Calculated properties

Compound  Symmetry  System  Theory  Remark  Result
Ba₂MnSnSe₅  Cmc2₁, #36  -  r2SCAN+rVV10  -  5p orbital population per Sn atom (occupied states) 2.1; 4p orbital population per Se atom (occupied states) 5.0; centroid of the occupied Se 4p PDOS (E_F = 0) -2.76 eV
Tl4Au4Se2TeS  Imm2  -  vdW-DF3-opt1  -  E_form -0.2 eV atom⁻¹
Y₂Pt₄AgAl₃  P4̄m2, #115  -  DFT (r2SCAN)  -  reflectance at 450 nm 39 %; reflectance at 550 nm 56 %; reflectance at 633 nm 61 %; reflectance at 650 nm 62 %
ScTiFe4  F-43m  -  DFT-PBEsol  doubtful  density of states N(E) averaged over approximately E_F ± 0.4 eV 0.922 states/eV per atom; spin polarization P close to the Fermi level -4.08 %; largest on-site spin moment 1.668 Bohr magnetons
Sb₂Se₃  C2/m, #12  Se vacancy defect, 4i site at (0.12, 0, 0.96), under the growth conditions most favorable for the defect  r2SCAN+rVV10 with HSE06 band edges  further charges may be stable  E_form (E_F at midgap) 0.74 eV
AgFeCr4Se8  F-43m  at 300 K  DFT (r2SCAN)  -  frequency at 50% cumulative lattice thermal conductivity 30 cm⁻¹; frequency at 90% cumulative lattice thermal conductivity 108 cm⁻¹
Pd₅SnSi  P4/mmm, #123  hole carriers  r2SCAN with spin–orbit coupling  The undoped crystal's own electrons and holes change the coefficient by 10 μV/K or more up to 10²⁰ per cm³ at 300 K, up to 10²¹ at 600 K and up to 10²¹ at 900 K, and the second set's often at heavier doping and lower temperature too. Those values hang on the overlap, and on giving electrons and holes the same relaxation time  S (300 K, doping 1e+18 cm⁻³) 4 μV/K; S (300 K, doping 1e+19 cm⁻³) 4 μV/K; S (300 K, doping 1e+20 cm⁻³) 4 μV/K; S (300 K, doping 1e+21 cm⁻³) 8 μV/K
V3AlH3  Pm-3n  -  DFT (r2SCAN)  -  DOS(E_F) 0.33 per eV per atom
AgInGeSe4  I-4  -  r2SCAN+rVV10  -  rms displacement of Ag along c at 298 K 0.162 Å; root-mean-square displacement of silver perpendicular to the c axis at 298 K 0.153 Å; rms displacement of In along c at 298 K 0.116 Å; root-mean-square displacement of indium perpendicular to the c axis at 298 K 0.123 Å; rms displacement of Ge along c at 298 K 0.104 Å; root-mean-square displacement of germanium perpendicular to the c axis at 298 K 0.105 Å
AgPtCuAl  Pmmm, #47  -  SCAN  -  density of states N(E) averaged over approximately E_F ± 0.2 eV 0.339 states/eV per atom; ⟨v_F⟩ 7.659 10⁵ m/s
Sr2La2O5  Cmce  -  hybrid DFT (HSE06)  -  E_form -3.1 eV atom⁻¹
wurtzite-derived Zn₂PN₃  -  -  the Wannier-Mott model (on r2SCAN's masses and permittivity)  by the Wannier-Mott model  calculated exciton binding energy included in the optical gap 0.14 eV